We ran EAM (force field) on Fe9CoPd2 in P4/mmm and found that its unit cell volume (12 atoms) is 144.8 Å³ and its volume per atom is 12.06 Å³.
When Cs2PoTeO6 in Fm-3m is calculated with r²SCAN, the unit cell volume is 617.6 Å³, the number of formula units Z is 4 and the volume per atom is 15.44 Å³.
When Ba2N in R-3m is calculated with SevenNet-l3i5 (machine-learned potential), the unit cell volume (hexagonal axes) is 324.7 Å³, the number of formula units Z is 3 and the volume per atom is 36.07 Å³.
We ran r2SCAN+rVV10 on MoO3-II in P21/m and found that its unit cell volume (8 atoms) is 98.76 Å³.
When CuGe4Se5 in Immm is calculated with r²SCAN, the unit cell volume is 414.0 Å³ and the number of atoms in the cell is 20.
We ran r2SCAN-L on ScNbC2 in R-3m and found that its unit cell volume (hexagonal axes, 12 atoms) is 141.3 Å³.
We ran AM05 on Mg3Sc2Ru in P4/mmm and found that its unit cell volume is 123.4 Å³, its number of atoms in the cell is 6 and its volume per atom is 20.57 Å³.
We ran r²SCAN on Pt5Mn in P4/mmm (remark: not the ground state) and found that its unit cell volume is 90.84 Å³ and its number of atoms in the cell is 6.